Calculated properties

Calculations on HfTi₂ZrO₈ (Pmmm) with DFT-PBEsol yield a unit cell volume (12 atoms) of 137.7 Å³. Calculations on SnBiS (C2/m) with rev-vdW-DF2 yield a unit cell volume of 361.0 Å³, a number of atoms in the cell of 12 and a volume per atom of 30.09 Å³. Calculations on AgSbS₂ (P4mm) with DFT-r2SCAN yield a unit cell volume (Z = 1) of 88.53 Å³. With r²SCAN+D3(BJ)-ATM, we obtain for TiAuZnGa (P-1) a unit cell volume of 61.88 Å³ and a number of formula units Z of 1.